Cu₃Ca₄Si in Pmm2 was studied in DFT (r2SCAN) (remark: metallic, and in good metals electrons carry most of the heat), where its K/G equals 1.87, its longitudinal sound velocity equals 4.75 km s⁻¹, its transverse sound velocity equals 2.65 km s⁻¹, its average sound speed v_avg equals 2.95 km s⁻¹, its characteristic Debye temperature Θ equals 305 K and its minimum lattice thermal conductivity equals 0.67 W/m·K.

Within DFT (r2SCAN), Zn₇Pt₄Sr₃ in C2/m is found to have a shear modulus of 24.4 GPa, an elastic modulus of 65.6 GPa, a Poisson's ratio σ of 0.35, a density ρ of 9.10 g/cc, a B of 70.0 GPa and a universal anisotropy index (5G_V/GR + KV/KR − 6) of 0.57.

Within r2SCAN+rVV10, Pb3SnTe4 in Pm-3m is found to have a density ρ of 7.69 g/cc, a formation energy ΔEcp relative to the most competing phases of 5 meV/atom and a cohesive energy Ec of 3.26 eV/atom.

lithium metathiogermanate in Cmc2₁ was studied in DFT (r2SCAN), where its calculated band gap equals 2.8 eV.

Within DFT (r2SCAN), Al₄La₃Ge₄ in C2/m is found to have an avg. Bader vol. (La) of 23.6 Å3, an avg. Bader vol. (Al) of 14.9 Å3 and an avg. Bader vol. (Ge) of 29.6 Å3.

SnMnBaF₆ in P3 was studied in r2SCAN+U and HSE06, where its static εr equals 22.

MnLiKO₂ in C2/m was studied in hybrid DFT (HSE06), where its optical dielectric constant equals 3.17, its index of refraction equals 1.78, its n_max − n_min equals 0.057, its reflectivity below the band gap equals 0.079 and its electronic dipole polarizability equals 6.72 Å³ per formula unit.

CaSnI4 in C2/m (at 300 K) was studied in r2SCAN+rVV10, where its median phonon MFP for thermal transport equals 11 nm, its median group velocity of heat-carrying phonons equals 1.3 km s⁻¹ and its median τph (heat carriers) equals 9.2 ps.